Calculated properties

r²SCAN+rVV10 run on C24H16HgMn2N4S6Sb2 (P-1, #2) finished: electrons per atom (filled shells, Sb 5p) = 2.1, band centre from the valence band top (filled shells, Sb 5p) = -3.33 eV, electrons per atom (filled shells, S 3p) = 4.8, band centre from the valence band top (filled shells, S 3p) = -2.58 eV
r²SCAN+rVV10 run on Tl3PaI2Br6 (C2/m, #12) finished: electrons per atom (filled shells, Tl 6s) = 2.0, band centre from the valence band top (filled shells, Tl 6s) = -4.27 eV, electrons per atom (filled shells, Tl 6p) = 0.8, electrons per atom (filled shells, Pa 6d) = 2.6, electrons per atom (filled shells, Pa 5f) = 1.6, band centre from the valence band top (filled shells, Pa 5f) = -2.56 eV
r²SCAN run on CaZnSnO4 (Imma) finished: electrons per atom (filled shells, O 2p) = 5.2, band centre from the valence band top (filled shells, O 2p) = -2.47 eV
r²SCAN run on RbAsIF3 (P-1) finished: electrons per atom (filled shells, I 5p) = 5.5, band centre from the valence band top (filled shells, I 5p) = -0.73 eV, electrons per atom (filled shells, F 2p) = 5.6, band centre from the valence band top (filled shells, F 2p) = -5.24 eV
r²SCAN+U run on Sn2VF6 (P-3m1, #164) finished: electrons per atom (filled shells, F 2p) = 5.6, band centre from the valence band top (filled shells, F 2p) = -6.00 eV
r²SCAN run on Sr3Mg4Ga4 (Immm) finished: electrons per atom (filled shells, Ga 4s) = 1.6, band centre from the Fermi level (filled shells, Ga 4s) = -6.00 eV, electrons per atom (filled shells, Ga 4p) = 3.3, band centre from the Fermi level (filled shells, Ga 4p) = -1.53 eV
r²SCAN run on Nb6WGa (Pm-3, #200) finished: electrons per atom (filled shells, Nb 4d) = 4.2, band centre from the Fermi level (filled shells, Nb 4d) = -1.90 eV, electrons per atom (filled shells, W 5d) = 4.9, band centre from the Fermi level (filled shells, W 5d) = -2.01 eV, electrons per atom (filled shells, Ga 4s) = 1.0, band centre from the Fermi level (filled shells, Ga 4s) = -7.01 eV
r²SCAN run on Sr4ScTi3O12 (Im-3m) finished: electrons per atom (filled shells, Sc 3d) = 1.3, band centre from the Fermi level (filled shells, Sc 3d) = -2.61 eV, electrons per atom (filled shells, Ti 3d) = 2.0, band centre from the Fermi level (filled shells, Ti 3d) = -3.16 eV, electrons per atom (filled shells, O 2p) = 5.0, band centre from the Fermi level (filled shells, O 2p) = -2.03 eV